SevenNet-0 (machine-learned potential) predicts that Lu2AsO2 in I4/mmm has a cell volume of 166.8 Å³ and a number of formula units Z of 2.
r2SCAN+rVV10 predicts that Sm3Sc(HO2)(SeO4)4(OH)3·4H2O in P1 has a cell volume (Z = 1) of 487.8 Å³.
MACE-MPA-0 (machine-learned potential) predicts that GaCo2Fe3 in C2/m has a cell volume of 143.6 Å³ and a number of formula units Z of 2.
LDA predicts that Ti4ZnInN2 in P-6m2 has a cell volume of 104.5 Å³ and a number of atoms in the cell of 8.
PBEsol predicts that Cu2Cd3Ca2 in C2/m has a cell volume of 290.6 Å³, a number of atoms in the cell of 14 and a volume per atom of 20.75 Å³.
r2SCAN+U gives MoNa3F6 in P2_1/c a cell volume of 262.4 Å³ and a number of formula units Z of 2.
r2SCAN+U predicts that ULi3F6 in P4mm has a cell volume (Z = 1) of 119.7 Å³.
r2SCAN gives BiVF6 in R-3 (remark: doubtful: two programs disagree under PBEsol) a cell volume (hexagonal axes, Z = 3) of 358.3 Å³ and a volume per atom of 14.93 Å³.